half-Heusler CoNbSb (F-43m, No. 216) by r2SCAN -> colour CIELAB (L*) 80, colour CIELAB (a*) -7, colour CIELAB (b*) 1, colour CIELAB (C*) 7
Tl2KSb (Cmcm, No. 63) by r²SCAN+rVV10 -> colour CIELAB (L*) 76, colour CIELAB (a*) -1, colour CIELAB (b*) -6, colour CIELAB (C*) 6
Pt2Ga (Pmma) by r2SCAN -> colour CIELAB (L*) 83, colour CIELAB (a*) 1, colour CIELAB (b*) 4, colour CIELAB (C*) 4
Ta3TiB8 (P6/mmm, No. 191) by r2SCAN -> colour CIELAB (L*) 85, colour CIELAB (a*) -3, colour CIELAB (b*) 9, colour CIELAB (C*) 9